Simulation summary

CuCdAlS₃ (Cm) was studied in DD-r2SCANH with spin-orbit coupling, where its calculated band gap Eg equals 2.25 eV.

Within DFT-PBEsol, Ti2S (P63/mmc) is found to have a N(E) within ~0.2 eV of EF of 0.705 states/eV per atom, a polycrystalline shear modulus in the Voigt-Reuss-Hill approximation of 74.36 GPa, a VRH Young's modulus of 188.7 GPa, a second-order elastic constant C11 of 197.3 GPa, a second-order elastic constant C12 of 87.03 GPa and a second-order elastic constant C13 of 96.92 GPa.

CoCuBi₃ (P6₃mc) was studied in LAK, where its calculated band gap Eg equals 0.00 eV.

BaNiIO₆ (P312) was studied in DFT-r2SCAN, where its NN I–O separation equals 1.89 angstrom, its NN Ni–O separation equals 1.96 angstrom and its NN Ba–O separation equals 2.68 angstrom.

Within DFT-r2SCAN, MgPt₅Au₂ (I4/mmm) is found to have an average atomic basin volume of magnesium from Bader analysis of 4.9 Å3, an average atomic basin volume of platinum from Bader analysis of 17.7 Å3 and an average atomic basin volume of gold from Bader analysis of 16.4 Å3.

ErNi₃Al₉ (R32) was studied in DFT-r2SCAN, where its Er 5d PDOS per atom integrated over occupied states equals 2.5, its band center ε_5d − EF of occupied Er states equals -2.45 eV, its Ni 3d PDOS per atom integrated over occupied states equals 8.9, its band center ε_3d − EF of occupied Ni states equals -2.60 eV, its Al 3p PDOS per atom integrated over occupied states equals 2.2 and its band center ε_3p − EF of occupied Al states equals -3.62 eV.

Cd₃InCr₈AsSe₃S₁₂ (Pm) was studied in DFT-r2SCAN, where its K0 equals 85 GPa.

Within r2SCAN+U, Mn₅Fe(PO₄)₆ (P1) is found to have a convex hull distance ΔE_hull of 48 meV atom⁻¹ and a density ρ of 3.47 g/cm³.

La₅ZnSi₃ (P-62m) was studied in DFT-r2SCAN, where its Si 3p PDOS per atom integrated over occupied states equals 3.0 and its band center ε_3p − EF of occupied Si states equals -1.65 eV.

Within DFT-r2SCAN, PtAu₅ (Cmmm) is found to have a NN Pt–Au separation of 2.79 angstrom and a nearest-neighbour Au–Au distance of 2.84 angstrom.

Within DFT-r2SCAN, Ti4MoRu3 (P4/mmm) is found to have a NN Ti–Ru separation of 2.65 angstrom and a NN Ti–Mo separation of 2.71 angstrom.

Hf₃InP (Cmcm) was studied in DFT-r2SCAN, where its imaginary dielectric function ε2 (interband only) at 0.5 eV equals 45, its imaginary dielectric function ε2 (interband only) at 0.75 eV equals 28, its imaginary dielectric function ε2 (interband only) at 1 eV equals 19, its imaginary dielectric function ε2 (interband only) at 1.25 eV equals 19, its imaginary dielectric function ε2 (interband only) at 1.5 eV equals 21 and its imaginary dielectric function ε2 (interband only) at 2 eV equals 18.

Within r2SCAN+rVV10, Im-3m Fe(110) on P-4m2 Ga2AsP(100) [zincblende (110)] is found to have a closest atomic contact across the interface of 2.28 angstrom and an interface dipole (ID) of 0.654 eV.

InAl₃Sb₄ (I4/mmm) was studied in DFT-PBEsol (remark: without LO-TO splitting), where its ω_max(Γ) equals 248 cm⁻¹.

Within DFT-PBEsol, Pt₄NiHg (P4/mmm) is found to have a density ρ of 19.19 g/cm³, a mean distance to the closest neighbouring atom of 2.682 angstrom, a cell parameter a of 2.805 angstrom, a cell length c of 11.44 angstrom and an average distance from the Hg site to its 12 nearest neighbors of 2.872 angstrom.

Within DFT-r2SCAN, Y₂Hf₂N₃ (R-3m) is found to have a heat of formation of -1.59 eV atom⁻¹.